Simulation summary

When Cu₃Ir₂Mo₃ (space group Amm2) is calculated with PET-MAD-S 1.6 (machine-learned potential), the lowest optical phonon at the zone centre (negative if imaginary) is 57.49 cm⁻¹.
We ran r2SCAN on LiZrSe2 (space group P-3m1) and found that its density of states within about 0.4 eV of the Fermi level is 0.406 states/eV per atom.
We ran PBEsol on CSi₆Sn₃ (space group Imm2) ((001) in-plane biaxial strain of +1%) and found that its lowest optical phonon at the zone centre (negative if imaginary) is 53.58 cm⁻¹.
When O₈Ti₃V (space group C222) is calculated with r²SCAN+U shifted to the HSE06 gap, the refractive index at long wavelengths is 2.25, the electronic permittivity is 5.05, the refractive index at 589 nm is 2.34, the birefringence at long wavelengths is 0.180, the birefringence at 589 nm is 0.206 and the Abbe number is 17.
We ran PBEsol+SOC on CoCuIrW (space group F-43m) and found that its density of states within about 0.2 eV of the Fermi level is 0.634 states/eV per atom, its largest spin moment on one atom is 0.897 μB and its largest orbital moment on one atom, in size is 0.028 μB.
When Cl₂CsF₂In (space group P4/mmm) is calculated with r²SCAN+rVV10, the formation energy is -2.40 eV per atom.
We ran r²SCAN+rVV10 on Y2SbTe3 (space group P-4m2) and found that its calculated band gap is 0.00 eV.
When LiC(011) deposited on Si(110), coincidence cell 4 is calculated with r²SCAN+rVV10 with HSE06 band edges, the valence offset (film less substrate) is -3.03 eV and the conduction offset (film less substrate) is 0.495 eV.
We ran r²SCAN+rVV10 on AsNi₂Se₃ (space group P-3m1) and found that its plasma frequency is 4.42 eV, its rms Fermi velocity is 5.02 ×10⁵ m/s, its resistivity times mean free path is 14.1 ×10⁻¹⁶ Ω m², its lowest plasma frequency is 3.46 eV, its highest plasma frequency is 4.83 eV and its resistivity times mean free path along best axis is 12.1 ×10⁻¹⁶ Ω m².
When Ge₂Ni₃Sc (space group P6₃/mmc) is calculated with r2SCAN, the absorption of a small sphere in water (400 to 700 nm) is 21 μm²/μm³ and the absorption of a small sphere in water (700 to 1350 nm) is 5.8 μm²/μm³.
When a neutral Ni vacancy (5-fold site) in Ca₂GaGe₄Ni₃ (space group P-4m2) (supercell size: 30 atoms, reference: pure elements) is calculated with r²SCAN+rVV10, the formation energy is 1.10 eV.
When B₃NiV (space group Cmcm) is calculated with r2SCAN, the bulk modulus is 287 GPa.
We ran PBEsol+SOC on Ga₃Ir₂Ti₃ (space group P-62m) and found that its superconducting temperature at other mu star (0.10) is 0.18 K and its superconducting temperature at other mu star (0.16) is 0.00 K.
We ran r²SCAN+rVV10 on SeTa₂ (space group P4/nmm) (T = 300 K) and found that its cubic forces at classical thermal displacements percent of harmonic is 14, its four phonon percent of heat carrying phonons scattering is 5 and its tunnelling percent of conductivity is 1.
When CrMg₃Pt₁₂ (space group P4/mmm) is calculated with r2SCAN, the field gradient Vzz (Cr) is 1.30 ×10²¹ V/m², the field gradient's asymmetry (Cr) is 0.61, the quadrupole coupling size (Cr) is 4.72 MHz and the highest NQR line (Cr) is 2.50 MHz.
When the neutral Mg self-interstitial in Al₃Ge₂Mg₃Zn (space group P31m) (supercell size: 27 atoms, reference: pure elements) is calculated with HSE06 (remark: doubtful: it includes the strain energy of another functional's geometry), the formation energy is 3.23 eV.